When La4PdO7 (C2/m) is calculated with r2SCAN + spin-orbit coupling (remark: The undoped crystal's own electrons and holes change the coefficient by 10 μV/K or more up to 10¹⁸ per cm³ at 600 K and up to 10²⁰ at 900 K, and the second set's often at heavier doping and lower temperature too. Those values, of which some even have their sign reversed, hang on the gap, and on giving electrons and holes the same relaxation time. r2SCAN usually makes a gap too narrow. HSE06 gives these bands a gap of 2.17 eV), the 600 K conductivity-to-relaxation-time ratio (undoped) is 0.021 ×10¹⁸ per Ω m s and the 900 K conductivity-to-relaxation-time ratio (undoped) is 0.32 ×10¹⁸ per Ω m s. We ran r²SCAN on cubic BaSrZnIn (No. 216) and found that its elastic constant C11 is 38.2 GPa, its elastic constant C12 is 20.2 GPa and its elastic constant C44 is 21.8 GPa.